Simulation summary

We ran the study of doping limits (r2SCAN, against HSE06's band edges) on kesterite copper zinc tin selenide (I-4, tetragonal) and found that its E_pin(p-type) − E_VBM is 0.10 eV and its n-type doping limit (E_CBM − E_F) is 0.172 eV.

We ran the study of doping limits (r2SCAN+rVV10, against HSE06's band edges) on ordered In0.8Ga0.2As (I-4, tetragonal) and found that its E_pin(p-type) − E_VBM is -0.62 eV and its n-type doping limit (E_CBM − E_F) is -1.00 eV.